Within AMSET without the carriers' screening of phonons (r²SCAN's bands fitted to HSE06's, with spin-orbit coupling), TlCuHfS$_3$ (space group P2$_1$/m) (temperature: 900, bands: hse06, carriers: electrons, doping: 19) is found to have a μ$_e$ (AMSET, 900 K) of 2 cm²/(V s), an AMSET-calculated n-type mobility at 900 K along the axis with the second-highest mobility of 0.0 cm²/(V s), a ratio of POP to total scattering rate for electrons in the pristine crystal at T = 900 K of 97 %, an inverse electron lifetime due to polar phonons in the impurity-free crystal at 900 K of 636.7 per ps, an electron mobility at n = 10¹⁹ cm⁻³ and 900 K (AMSET) of 2 cm²/(V s) and an n-type electrical conductivity from AMSET at a carrier density of 10¹⁹ cm⁻³ and T = 900 K of 4 S/cm.